Calculated properties

We ran r²SCAN on filled skutterudite Fe4YP12 and found that its unscreened Drude plasma energy is 1.58 eV, its first (lowest) plasmon energy is 21.77 eV, its solar energy absorption of an opaque layer is 57 %, its luminous transmittance of a 10 nm thick film is 24 % and its mean imaginary part of the interband dielectric function from 800 to 2500 nm is 4.5.
We ran r²SCAN on a-HfTiLaOx (Hf:Ti:La = 61:21:18) (remark: a learned potential made the glass) and found that its εs is 21.7.
We ran r²SCAN on K2AlGaS4 in C2 and found that its highest Γ-point phonon frequency of the simulation cell is 474.4 cm^-1 and its ΔE_mix vs. C2/c KAlS2 and C2/c KGaS2 is 2.299 meV atom⁻¹.
We ran r²SCAN+rVV10 on MgGeI4 in C2/m and found that its average Mg Bader charge is 1.68 e, its average Ge Bader charge is 0.75 e and its average I Bader charge is -0.61 e.
When NbTiSSe3 in P3m1 is calculated with r²SCAN+D3(BJ), the N(E) within ~0.2 eV of EF is 0.511 states/eV per atom.
We ran r²SCAN on Zn2PtHf in Cmcm and found that its ε″ (interband, 3 eV) is 12 and its ε″ (interband, 5 eV) is 7.3.
We ran r²SCAN+rVV10 on bismuth telluride (Bi2Te3) in Fmm2 and found that its conduction-band mass along the layers is 0.11 mₑ, its DOS effective mass md* of the conduction band is 0.15 mₑ, its conduction band effective density of states Nc at 300 K is 1.5e+18 per cm³, its splitting between the lowest and second-lowest conduction bands is 0.58 eV, its mh is 0.37 mₑ and its hole effective mass parallel to the layers is 0.37 mₑ. Experimentally, Bi2Te3 (R-3m) has a hole mass of 0.2 m_e (300 K).
We ran r²SCAN on AlPt9Mn2 in P4/mmm and found that its first-neighbor distance r(Pt–Al) is 2.74 Å, its shortest Pt–Pt distance is 2.74 Å and its first-neighbor distance r(Mn–Pt) is 2.76 Å.
When In3HgNa2 in Pmm2 is calculated with r²SCAN, the density of states at the Fermi level with spin-orbit coupling is 0.32 per eV per atom.
When Bi2OSe2 in Cmc21 (at a temperature of 300 K) is calculated with r²SCAN+rVV10, the lattice heat conductivity is 0.91 W/m-K, the isotopically pure lattice thermal conductivity is 0.92 W/m-K, the lattice thermal conductivity including grain-boundary scattering (100 nm grains) is 0.76 W/m-K, the lattice heat diffusivity is 0.57 mm²/s, the volumetric heat capacity at constant volume is 1.60 MJ/(m³ K) and the specific-heat-weighted anharmonic phonon linewidth in percent of frequency is 5.8.
We ran r²SCAN on Ti6WRh5 in Cmmm and found that its volume per atom is 14.8 Å³/atom.
We ran r²SCAN on LiTiIrSi in F-43m and found that its E above hull is 0.0 meV atom⁻¹, its atomization energy per atom is 5.43 eV atom⁻¹, its mass density is 8.65 g/cm³ and its DFT+SOC formation energy is -0.912 eV atom⁻¹.